First-principles data

Q: What does r²SCAN give for CaB2C6 (Fmm2) (at 300 K)?
A: The median group velocity of heat-carrying phonons along the direction of highest thermal conductivity is 8.9 km/s and the median phonon scattering time for heat-carrying modes in the direction of best heat conduction is 3.2 ps.

Q: What does r²SCAN give for orthorhombic VAlB (Cmcm)?
A: The optical dielectric constant (real part, 633 nm) is 17 and the optical dielectric constant (imaginary part, 633 nm) is 23.

Task: estimate the r²SCAN result for tetragonal Ti$_4$TaAl$_3$ (P4/mmm).
Answer: worst-axis ρ$_{0λ}$ 44.2 ×10⁻¹⁶ Ω m²

Task: estimate the r2SCAN+U result for bixbyite-type Ni$_2$O$_3$.
Answer: g(E$_F$) 0.28 per eV per atom

Q: What does r2SCAN with HSE06 band edges give for a Bi$_{\mathrm{S}}$ center in orthorhombic BiCu$_3$S$_3$ (P2$_1$2$_1$2$_1$) (site 4a at 0.12 0.55 0.75)?
A: The zero-phonon line (ZPL) for hole capture at q = -1 is 0.87 eV, the structural relaxation energy after a defect of charge -1 captures a hole is 0.15 eV, the mean energy of the phonons coupled to hole capture by a centre of charge -1 is 11 meV, the classical activation energy for non-radiative capture of a hole by the defect with charge -1 is 0.88 eV, the photoluminescence peak energy for radiative recombination of a valence-band hole with the defect in charge state -1 is 0.72 eV and the spectral width of the emission at T = 300 K (h⁺ capture, initial q = -1) is 0.21 eV.

Task: estimate the r²SCAN result for rhombohedral La$_4$Ag$_2$AuGa (R$\bar{3}$m).
Answer: La–Ag nearest-neighbor distance 3.23 Å, La–Au nearest-neighbor distance 3.24 Å and La–Ga nearest-neighbor distance 3.30 Å

Task: estimate the HSE06 result for double perovskite Ba$_2$MgWO$_6$ (Fm$\bar{3}$m).
Answer: calculated energy band gap 4.34 eV

Task: estimate the r2SCAN with spin–orbit coupling result for CB electrons in orthorhombic RbH$_2$PO$_2$ (Pnma).
Answer: absolute Seebeck coefficient S(T = 900 K) at doping level N = 1e+18 cm⁻³ -729 μV/K, absolute Seebeck coefficient S(T = 900 K) at doping level N = 1e+19 cm⁻³ -530 μV/K, absolute Seebeck coefficient S(T = 900 K) at doping level N = 1e+20 cm⁻³ -333 μV/K and absolute Seebeck coefficient S(T = 900 K) at doping level N = 1e+21 cm⁻³ -147 μV/K

Task: estimate the r²SCAN result for VMn5Co6 (Cmmm).
Answer: average volume per atom 11.7 Å³ per atom

Q: What does r²SCAN give for hexagonal YMgPd$_2$As$_2$ (P6$_3$/mmc) (remark: metallic, and in good metals electrons carry most of the heat)?
A: The bulk/shear modulus ratio is 3.24, the longitudinal sound velocity v$_L$ is 4.48 km/s, the S-wave velocity V$_S$ is 2.09 km/s, the average sound velocity is 2.36 km/s, the Debye temperature θ$_D$ is 267 K and the amorphous limit of the lattice thermal conductivity is 0.70 W m⁻¹ K⁻¹.

Task: estimate the r²SCAN result for Mg2Pd3In3 (P63/mcm).
Answer: magnitude of C$_Q$(Pd) 83.8 MHz, highest nuclear quadrupole resonance frequency of palladium 22.6 MHz, electric field gradient V$_{zz}$ at In 13.6 ×10²¹ V/m², EFG asymmetry parameter η at the In site 0.81, magnitude of C$_Q$(In) 254 MHz and highest nuclear quadrupole resonance frequency of indium 40.1 MHz

Task: estimate the r²SCAN result for monoclinic LiTi$_3$O$_4$ (C2/m).
Answer: elastic shear modulus 81 GPa and tensile modulus 217 GPa